Simulation summary

Pa2SbN2 (I4/mmm, no. 139); DFT-r2SCAN; site moments (Pa) 0.30 μB; site moments (Sb) -0.05 μB
TaNb6Ni6 (R-3m, no. 166); DFT-r2SCAN; site moments (Ni) 0.21 μB
Cs3IrF7 (P4/mbm); DFT-r2SCAN; site moments (Ir) 0.51 μB
Fr2NaMoF6 (Fm-3m); r²SCAN+U; site moments (Mo) 1.77 μB; site moments (F) 0.03 μB